spin-polarised G₀W₀@r2SCAN+U (with PBEsol+U's spin-orbit coupling added) run on titanium vanadium oxide (Ti₂VO₅) (space group No. 15), start: r²SCAN+U finished: exchange splitting of the conduction band minimum from G0W0 on top of r2SCAN+U including spin-orbit coupling = 0.00 eV, energy of the lowest empty d state above the CBM (G0W0 on r2SCAN+U, with SOC) = 0.00 eV